Within vdW-DF2, SrHgO2 (P63/mmc) is found to have a volume of the conventional unit cell of 174.7 Å³ and a number of atoms in the cell of 8.
KGaTe2 (I-42d) was studied in r2SCAN+rVV10, where its volume of the conventional unit cell (16 atoms) equals 563.4 Å³.
Within DFT (r2SCAN), Ba2Pd6Si (Fm-3m) is found to have a volume of the conventional unit cell of 711.4 Å³, a number of atoms in the cell of 36 and a volume per atom of 19.76 Å³.
La2Zn2Cu (C2/m) was studied in DFT (PBEsol), where its volume of the conventional unit cell (Z = 4) equals 443.5 Å³.
Y3Ga2InN6 (C2/m) was studied in DFT (PBEsol), where its volume of the conventional unit cell equals 304.0 Å³ and its number of formula units Z equals 2.
Y2Si (I4/mcm) was studied in r2SCAN+rVV10+SOC, where its volume of the conventional unit cell equals 306.0 Å³ and its number of atoms in the cell equals 12.
Within DFT (r2SCAN), BaCa2(CO3)2F2 (Cmcm) is found to have a volume of the conventional unit cell (52 atoms) of 687.4 Å³ and a volume per atom of 13.22 Å³.
C7H13ClN2O (P-1) was studied in r2SCAN+rVV10, where its volume of the conventional unit cell (Z = 2) equals 426.2 Å³ and its volume per atom equals 8.880 Å³.
Within PBE0, filled skutterudite PrFe4P12 is found to have a volume of the conventional unit cell (34 atoms) of 465.1 Å³ and a volume per atom of 13.68 Å³.
Within DFT (r2SCAN), SrAl (Cmcm) is found to have a volume of the conventional unit cell (8 atoms) of 271.4 Å³.
Within DFT (r2SCAN), HfNiSi2 (P4/nmm) is found to have a volume of the conventional unit cell (Z = 2) of 118.1 Å³.
Within DFT (r2SCAN), HfTiAsP (P63mc) is found to have a volume of the conventional unit cell of 140.0 Å³ and a number of formula units Z of 2.
RbCu3Br2Cl2 (C2) was studied in DFT (r2SCAN), where its volume of the conventional unit cell (Z = 2) equals 429.9 Å³.
SnC8Si (Cm) was studied in DFT (r2SCAN), where its volume of the conventional unit cell equals 165.0 Å³, its number of formula units Z equals 2 and its volume per atom equals 8.250 Å³.
MgSnSb2 (I-42d) was studied in r2SCAN+rVV10, where its volume of the conventional unit cell equals 549.3 Å³ and its number of atoms in the cell equals 16.
Within rVV10, Ti2CN (I41/amd) is found to have a volume of the conventional unit cell of 160.8 Å³ and a number of formula units Z of 4.
Within DFT (PBE), SnO2 (P3121) is found to have a volume of the conventional unit cell of 164.8 Å³, a number of formula units Z of 3 and a volume per atom of 18.31 Å³.
Na3H2At (I4/mmm) was studied in DFT (r2SCAN), where its volume of the conventional unit cell (12 atoms) equals 253.3 Å³.
CaZn2Al2 (P4/nmm) was studied in DFT (r2SCAN), where its volume of the conventional unit cell equals 192.1 Å³, its number of atoms in the cell equals 10 and its volume per atom equals 19.21 Å³.
ScZrRhIr (F-43m) was studied in DFT (r2SCAN), where its volume of the conventional unit cell (16 atoms) equals 275.4 Å³.
Within PBE0, cupric sulfate (Pnma) is found to have a volume of the conventional unit cell of 278.2 Å³, a number of atoms in the cell of 24 and a volume per atom of 11.59 Å³.
MnP4 (C2/c) was studied in DFT (r2SCAN), where its volume of the conventional unit cell equals 298.8 Å³ and its number of formula units Z equals 4.
CdTl4P4S (R3m) was studied in SevenNet-l3i5 (machine-learned potential), where its volume of the conventional unit cell (hexagonal axes, Z = 3) equals 848.4 Å³ and its volume per atom equals 28.28 Å³.
Within DFT (PBEsol), W3MoSi8 (P2/m) is found to have a volume of the conventional unit cell of 160.7 Å³ and a number of formula units Z of 1.